r2SCAN gives Hf2Ta2S5Se3 [P3m1, No. 156] (under an applied pressure of 6 GPa) a DOS within ~0.4 eV of EF of 0.317 states/eV per atom.
r2SCAN predicts that ScCuSn [F-43m] has a mass per unit volume of 6.34 g cm⁻³, a decomposition energy (negative if stable) of -134 meV atom⁻¹, an energy of cohesion of 4.33 eV per atom and a DOS at EF of 0.14 per eV per atom.
r2SCAN gives Li2Ti2CoIrGe2 [P-4m2, No. 115] a me* in the ab plane of 6.2 mₑ and a me* along c of 2.3 mₑ.
r2SCAN+SOC predicts that a (100)-oriented surface of ScPd2Cu [I4/mmm, No. 139] (8.0 Å thick film) has an electron work function of 4.0 eV.
r2SCAN predicts that BaRh2SnAs [I4mm, No. 107] has a nearest-neighbour Rh–As distance of 2.41 Å, a nearest-neighbour Rh–Sn distance of 2.62 Å and a nearest-neighbour Ba–As distance of 3.45 Å.
HSE06 gives Cs2NaAsBr2Cl4 [I4/mmm, No. 139] a volume per atom of 32 A^3/atom.
r2SCAN+rVV10 gives MgInGaTe4 [I-4] a square root of the per-axis mean-square displacement (MSD) of Mg at 0 K of 0.063 Å, a square root of the per-axis mean-square displacement (MSD) of In at 0 K of 0.044 Å, a square root of the per-axis mean-square displacement (MSD) of Ga at 0 K of 0.047 Å and a square root of the per-axis mean-square displacement (MSD) of Te at 0 K of 0.043 Å.
r2SCAN+U+rVV10 predicts that Cs2MoI5Br [I4mm, No. 107] has an avg. Bader vol. (Cs) of 38.6 Å^3, an avg. Bader vol. (Mo) of 16.3 Å^3, an avg. Bader vol. (I) of 45.5 Å^3 and an avg. Bader vol. (Br) of 40.0 Å^3.